According to r²SCAN, VB3 in C2/m has an interband ε2 at 3 eV of 17 and an interband ε2 at 5 eV of 10.